Simulation summary

Q: What does r2SCAN give for Ag1 Co2 Y2 in Cmmm, no. 65?
A: The AFM–PM transition temperature T_N is 762 K, the T_MF is 1520 K, the paramagnetic Curie temperature θ_p is 1110 K, the energy width of the spin-wave spectrum is 1370 meV and the maximum spin-wave velocity is 100 km s⁻¹.